| Formula | Symmetry | Theory | Cell volume (Z = 4) [Å³] |
|---|---|---|---|
| CaMnSnO₄ | Imma | r²SCAN+U | 383.3 |